Crystal; Space group; Method; Estimated ΔE_Stokes(Ce³⁺) [eV]; Estimated spectral width of each of the two luminescence bands of trivalent cerium at room temperature [meV]
SrBa2TeO6; R-3; an estimate of Ce³⁺'s light (r2SCAN+U ΔSCF and a learned potential's force constants); 0.40; 285